crystal & space group & functional & result \\
\hline
LaPd4P2 & P42/mnm & r2SCAN meta-GGA & n(P 3p) per atom summed over filled states 3.6; DOS-weighted average of E − E$_F$ over occupied P 3p states -4.21 eV \\
triclinic C$_{28}$H$_{38}$Cl$_2$Cu$_2$N$_2$P$_2$PtS$_2$ & P-1, No. 2 & r2SCAN+rVV10 & average Bader volume of N 22.5 Å³; average Bader volume of H 6.6 Å³; average Bader volume of Pt 24.9 Å³; average Bader volume of Cu 15.2 Å³; average Bader volume of C 11.5 Å³; average Bader volume of P 9.5 Å³ \\